First-principles data

HSE06+BSE run on LiNbO3-type MgTiO3, -0.5% uniaxial strain along [0001] finished: lowest direct exciton binding energy = 0.854 eV, first bright exciton energy EX = 4.481 eV, 589 nm refractive index with excitonic contributions included = 2.300 [observed: unstrained MgTiO3 (geikielite (hexagonal), R-3): refractive index = 2.19 (mean index)]
HSE06+BSE run on RbNaCu2H4 (space group F-43m, no. 216) finished: lowest direct exciton binding energy = 0.339 eV, first bright exciton energy EX = 2.823 eV, 589 nm refractive index with excitonic contributions included = 2.954
HSE06+BSE run on NaGdO2 (space group R-3m, no. 166) (remark: doubtful) finished: lowest direct exciton binding energy = 0.779 eV, first bright exciton energy EX = 4.860 eV, 589 nm refractive index with excitonic contributions included = 1.926
HSE06+BSE run on α-KrF2 (space group I4/mmm, no. 139), at 4 GPa finished: lowest direct exciton binding energy = 3.949 eV, first bright exciton energy EX = 2.497 eV
HSE06+BSE run on CaTe2O5 (space group C2/c) finished: lowest direct exciton binding energy = 0.705 eV, first bright exciton energy EX = 3.718 eV, 589 nm refractive index with excitonic contributions included = 2.295
HSE06+BSE run on SeO2 (space group P42/mbc), at 1.5 GPa finished: lowest direct exciton binding energy = 0.810 eV, first bright exciton energy EX = 4.484 eV, onset energy of strong light absorption (abs. coeff. 10/μm) = 4.313 eV, optical reflectivity at a wavelength of 589 nm = 14.38 %, RI at 589 nm = 2.221 [observed: SeO2 (P42/mbc) at ambient pressure: refractive index = 1.76 (at 589 nm)]
HSE06+BSE run on Sr2CdCl6 (space group P-31m, no. 162), at 1.5 GPa finished: lowest direct exciton binding energy = 0.902 eV, first bright exciton energy EX = 4.391 eV, 589 nm refractive index with excitonic contributions included = 1.852
HSE06+BSE run on SrO2 (space group Immm, no. 71), at 7.5 GPa finished: lowest direct exciton binding energy = 1.872 eV, 589 nm refractive index with excitonic contributions included = 1.808
HSE06+BSE run on Sr2ScNbO6 (space group Fm-3m, no. 225), on the lattice of Ba2ScNbO6 finished: lowest direct exciton binding energy = 0.541 eV, 589 nm refractive index with excitonic contributions included = 2.285
HSE06+BSE run on CsNaPbF6 (space group P312, no. 149) finished: lowest direct exciton binding energy = 3.573 eV, first bright exciton energy EX = 2.815 eV
HSE06+BSE run on MgSnP2O8 (space group C2/m, no. 12) finished: lowest direct exciton binding energy = 0.683 eV, 589 nm refractive index with excitonic contributions included = 1.770
HSE06+BSE run on BeZnBr4 (space group I222, no. 23) finished: lowest direct exciton binding energy = 0.996 eV, first bright exciton energy EX = 4.452 eV, 589 nm refractive index with excitonic contributions included = 1.934